Computed values

Formula & Symmetry & Functional & Result \\
\hline
Ta3NbSn8 & P422 & GGA-PBEsol & volume of the conventional unit cell 261.8 Å³; number of formula units Z 1 \\
Mo3WO8F8 & Imm2 & r2SCAN+rVV10 & volume of the conventional unit cell (40 atoms) 497.9 Å³; volume per atom 12.45 Å³ \\
V4Cr & R-3m & LDA & volume of the conventional unit cell (hexagonal axes, 15 atoms) 182.1 Å³; volume per atom 12.14 Å³ \\
GdNi2Sn2 & P4/nmm & r²SCAN & volume of the conventional unit cell 192.5 Å³; number of formula units Z 2 \\
In3Ga2As5 & I-4m2 & CHGNet 0.3.0 (machine-learned potential) & volume of the conventional unit cell 544.7 Å³; number of atoms in the cell 20; volume per atom 27.23 Å³ \\
ordered GeS0.25Te0.25Se0.5 & Pm & r2SCAN+rVV10 & volume of the conventional unit cell 194.0 Å³; number of atoms in the cell 8; volume per atom 24.25 Å³ \\
Sc2FeRuCo4C2 & I4/mmm & MACE-MPA-0 (machine-learned potential) & volume of the conventional unit cell 229.0 Å³; number of formula units Z 2 \\
ψ-Au3In2 & - & r²SCAN & volume of the conventional unit cell 106.4 Å³; number of atoms in the cell 5 \\
Ti2PtAgAl2 & P-6m2 & GGA-PBEsol & volume of the conventional unit cell (6 atoms) 92.98 Å³ \\
TaNb2Si6 & C222 & PET-OMAD-S (machine-learned potential) & volume of the conventional unit cell 258.6 Å³; number of formula units Z 2 \\
ZrSn3O8 & I-42m & LDA & volume of the conventional unit cell 267.0 Å³; number of atoms in the cell 24 \\
NaCuGaF6 & C2/c & r2SCAN+U & volume of the conventional unit cell 448.2 Å³; number of formula units Z 4; volume per atom 12.45 Å³ \\
Mg3AgB4 & P-6m2 & r²SCAN & volume of the conventional unit cell (Z = 1) 94.40 Å³ \\
Mo3O3Cl11 & P1 & r2SCAN+U+rVV10 & volume of the conventional unit cell (Z = 1) 410.5 Å³ \\
Cs3OCl & Pnma & r²SCAN & volume of the conventional unit cell (20 atoms) 694.6 Å³ \\
SrPdCuAsSb & P4/nmm & r2SCAN+SOC & volume of the conventional unit cell 210.5 Å³; number of atoms in the cell 10 \\